Simulation summary

ikunolite (Bi₄S₃)
functional: r²SCAN+rVV10
Cv (T = 50 K): 85.4 J/(mol K)
Cv (T = 100 K): 134.4 J/(mol K)
Cv (T = 200 K): 161.7 J/(mol K)
Cv (T = 298 K): 168.7 J/(mol K)
Cv (T = 600 K): 172.9 J/(mol K)
Cv (T = 1000 K): 174.3 J/(mol K)

AgAuGa₂Te₄ (#82)
functional: r²SCAN+rVV10
Cv (T = 50 K): 97.6 J/(mol K)
Cv (T = 100 K): 154.4 J/(mol K)
Cv (T = 200 K): 185.6 J/(mol K)
Cv (T = 298 K): 192.8 J/(mol K)
Cv (T = 600 K): 197.6 J/(mol K)
Cv (T = 1000 K): 199.2 J/(mol K)

Dy₆FeTe₂ (#189)
functional: r²SCAN+rVV10
Cv (T = 50 K): 121.5 J/(mol K)
Cv (T = 100 K): 187.2 J/(mol K)
Cv (T = 200 K): 214.2 J/(mol K)
Cv (T = 298 K): 219.6 J/(mol K)
Cv (T = 600 K): 223.2 J/(mol K)
Cv (T = 1000 K): 224.1 J/(mol K)

BaFe₂Se₃ (#26)
functional: r²SCAN+rVV10
Cv (T = 50 K): 60.6 J/(mol K)
Cv (T = 100 K): 103.8 J/(mol K)
Cv (T = 200 K): 133.8 J/(mol K)
Cv (T = 298 K): 142.2 J/(mol K)
Cv (T = 600 K): 147.6 J/(mol K)
Cv (T = 1000 K): 148.8 J/(mol K)

BaMgGe (#129)
functional: r2SCAN
Cv (T = 50 K): 29.7 J/(mol K)
Cv (T = 100 K): 53.7 J/(mol K)
Cv (T = 200 K): 68.1 J/(mol K)
Cv (T = 298 K): 71.7 J/(mol K)
Cv (T = 600 K): 74.1 J/(mol K)
Cv (T = 1000 K): 74.4 J/(mol K)

Ba₃Si₆O₁₂N₂ (#147)
functional: r2SCAN
Cv (T = 50 K): 71 J/(mol K)
Cv (T = 100 K): 163 J/(mol K)
Cv (T = 200 K): 292 J/(mol K)
Cv (T = 298 K): 375 J/(mol K)
Cv (T = 600 K): 497 J/(mol K)
Cv (T = 1000 K): 543 J/(mol K)

HfH₂Te (#160)
functional: r2SCAN
Cv (T = 50 K): 18.8 J/(mol K)
Cv (T = 100 K): 37.2 J/(mol K)
Cv (T = 200 K): 50.8 J/(mol K)
Cv (T = 298 K): 61.2 J/(mol K)
Cv (T = 600 K): 82.4 J/(mol K)
Cv (T = 1000 K): 92.4 J/(mol K)

ScWO₄ (#65)
functional: r²SCAN+U
Cv (T = 50 K): 13.2 J/(mol K)
Cv (T = 100 K): 42.0 J/(mol K)
Cv (T = 200 K): 87.6 J/(mol K)
Cv (T = 298 K): 112.2 J/(mol K)
Cv (T = 600 K): 138.0 J/(mol K)
Cv (T = 1000 K): 145.2 J/(mol K)

Co₈Ir (#139)
functional: r2SCAN
Cv (T = 50 K): 37.8 J/(mol K)
Cv (T = 100 K): 122.4 J/(mol K)
Cv (T = 200 K): 189.9 J/(mol K)
Cv (T = 298 K): 207.9 J/(mol K)
Cv (T = 600 K): 220.5 J/(mol K)
Cv (T = 1000 K): 223.2 J/(mol K)

BiGaSeO₆ (#163)
functional: r2SCAN
Cv (T = 50 K): 29.7 J/(mol K)
Cv (T = 100 K): 66.6 J/(mol K)
Cv (T = 200 K): 128.7 J/(mol K)
Cv (T = 298 K): 166.5 J/(mol K)
Cv (T = 600 K): 206.1 J/(mol K)
Cv (T = 1000 K): 217.8 J/(mol K)

G-phase Ta₆Co₁₆Si₇
functional: r2SCAN
Cv (T = 50 K): 104 J/(mol K)
Cv (T = 100 K): 322 J/(mol K)
Cv (T = 200 K): 551 J/(mol K)
Cv (T = 298 K): 635 J/(mol K)
Cv (T = 600 K): 699 J/(mol K)
Cv (T = 1000 K): 713 J/(mol K)

TbFe2B2 (I4/mmm)
functional: r2SCAN
Cv (T = 50 K): 17.5 J/(mol K)
Cv (T = 100 K): 46.5 J/(mol K)
Cv (T = 200 K): 83.0 J/(mol K)
Cv (T = 298 K): 101.0 J/(mol K)
Cv (T = 600 K): 118.0 J/(mol K)
Cv (T = 1000 K): 122.0 J/(mol K)

Sr₂RhIrO₈ (#2)
functional: r2SCAN
Cv (T = 50 K): 44 J/(mol K)
Cv (T = 100 K): 104 J/(mol K)
Cv (T = 200 K): 186 J/(mol K)
Cv (T = 298 K): 232 J/(mol K)
Cv (T = 600 K): 278 J/(mol K)
Cv (T = 1000 K): 292 J/(mol K)

NdPdBi (F-43m)
functional: r²SCAN+rVV10
Cv (T = 50 K): 37.5 J/(mol K)
Cv (T = 100 K): 61.5 J/(mol K)
Cv (T = 200 K): 71.1 J/(mol K)
Cv (T = 298 K): 73.2 J/(mol K)
Cv (T = 600 K): 74.4 J/(mol K)
Cv (T = 1000 K): 74.7 J/(mol K)

SrCu₃Mn₄O₁₂ (#204)
functional: r²SCAN+U
Cv (T = 50 K): 28 J/(mol K)
Cv (T = 100 K): 120 J/(mol K)
Cv (T = 200 K): 286 J/(mol K)
Cv (T = 298 K): 376 J/(mol K)
Cv (T = 600 K): 462 J/(mol K)
Cv (T = 1000 K): 484 J/(mol K)

KMnBi (#129)
functional: r²SCAN+rVV10
Cv (T = 50 K): 36.6 J/(mol K)
Cv (T = 100 K): 60.0 J/(mol K)
Cv (T = 200 K): 70.5 J/(mol K)
Cv (T = 298 K): 72.9 J/(mol K)
Cv (T = 600 K): 74.4 J/(mol K)
Cv (T = 1000 K): 74.7 J/(mol K)